CsCl-type OsAl
functional: HSE06
computed band gap E_g: 0.0 eV
experimental value: band gap = 0 eV (a metal, no gap)

Ti3Cu2In3 [P-62m], -0.8% biaxial strain parallel to (0001)
functional: PBEsol
computed band gap E_g: 0.0 eV

Cu3NiAl6 [Amm2]
functional: r2SCAN
computed band gap E_g: 0.0 eV

Ba2SrW2O9 [R-3m]
functional: r2SCAN
computed band gap E_g: 3.1 eV

Tl2CdMnF6 [Fm-3m]
functional: HSE06
computed band gap E_g: 3.4 eV

SnSiO4 [P321]
functional: mTASK
computed band gap E_g: 4.3 eV

Ca2MgTe2S [Immm]
functional: optB88-vdW
computed band gap E_g: 2.0 eV

ZrAuZn4 [P6/mmm], +0.8% biaxial strain parallel to (11-20)
functional: HSE06
computed band gap E_g: 0.0 eV